Computed values

Q: What does r2SCAN+U give for CoPa2O6 (Immm)?
A: The total magnetic moment is 0.00 μB per formula unit.

Q: What does DFT-PBE give for the bismuth iodide BiI₃ (P6₃/m, no. 176)?
A: The total magnetic moment is 0.00 μB per formula unit.

Q: What does r2SCAN+rVV10 give for PaPo₂ (Immm, no. 71)?
A: The total magnetic moment is 0.00 μB per formula unit.

Task: estimate the HSEsol result for Ti₃Pd₂ intermetallic (P4/mmm, no. 123).
Answer: total magnetic moment 1.71 μB per formula unit

Q: What does OFR2 give for OsKOCl₄ (P1̄, no. 2) (remark: another spin order may be lower)?
A: The total magnetic moment is 0.97 μB per formula unit.

Q: What does DFT-HSE06 give for the barium lanthanum cobalt oxide BaLaCo₂O₅ (P4/mmm, no. 123) (remark: another spin order may be lower)?
A: The total magnetic moment is 6.92 μB per formula unit.

Task: estimate the PBE+U result for the calcium iron ruthenium oxide CaFe₃Ru₄O₁₂ (Im3̄, no. 204) (remark: another spin order may be lower).
Answer: total magnetic moment 4.0 μB per formula unit

Task: estimate the PBEsol+SOC result for URh2Si2 (P4/nmm) (remark: other calculations of this phase find no net moment).
Answer: total magnetic moment 0.85 μB per formula unit

Task: estimate the DFT-r2SCAN result for K₂Au intermetallic (Cmcm, no. 63).
Answer: total magnetic moment 0.00 μB per formula unit

Q: What does DFT-r2SCAN give for NbZrSrBaO₆ (F4̄3m, no. 216)?
A: The total magnetic moment is 0.00 μB per formula unit.

Task: estimate the r2SCAN+rVV10 result for SbC₂H₅Cl₂ (P1̄, no. 2).
Answer: total magnetic moment 0.00 μB per formula unit

Task: estimate the r2SCAN+rVV10 result for AlZn₂SbTe₂ (Cc, no. 9).
Answer: total magnetic moment 0.00 μB per formula unit

Task: estimate the DFT-r2SCAN result for the hafnium nitride Hf₃N (P6₃/mmc, no. 194).
Answer: total magnetic moment 0.00 μB per formula unit

Task: estimate the DFT-r2SCAN result for the silver cobalt manganese fluoride Ag₂CoMnF₇ (Imma, no. 74) (remark: another spin order may be lower).
Answer: total magnetic moment 7.00 μB per formula unit

Q: What does r2SCAN+rVV10 give for the potassium silver oxide KAgO (I4/mmm, no. 139)?
A: The total magnetic moment is 0.00 μB per formula unit.

Task: estimate the DFT-r2SCAN result for CoTeSe (P2₁3, no. 198).
Answer: total magnetic moment 1.0 μB per formula unit

Task: estimate the r2SCAN+rVV10 result for the lithium silver arsenide Li₂AgAs (Cmcm, no. 63).
Answer: total magnetic moment 0.00 μB per formula unit

Task: estimate the PBEsol+SOC result for Mn5Si (Cmmm).
Answer: total magnetic moment 3.06 μB per formula unit

Q: What does DFT (LDA) give for Ni₂CoPb intermetallic (F4̄3m, no. 216) (remark: another spin order may be lower)?
A: The total magnetic moment is 0.58 μB per formula unit.

Q: What does DFT-r2SCAN give for AlMgGeN₃ (Cc, no. 9)?
A: The total magnetic moment is 0.00 μB per formula unit.

Task: estimate the vdW-DF3-opt2 result for the cesium tantalum niobium telluride CsTaNbTe₄ (Pmm2, no. 25).
Answer: total magnetic moment 0.00 μB per formula unit

Task: estimate the r2SCAN+rVV10 result for C22H28MnN4O6 (P-1).
Answer: total magnetic moment 5.00 μB per formula unit

Task: estimate the DFT-r2SCAN result for the thorium molybdenum oxide Th₂MoO₅ (I4/m, no. 87).
Answer: total magnetic moment 0.00 μB per formula unit

Task: estimate the DFT-PBEsol result for CoFePt₃Ni₃ intermetallic (P4̄m2, no. 115) (remark: another spin order may be lower).
Answer: total magnetic moment 8.29 μB per formula unit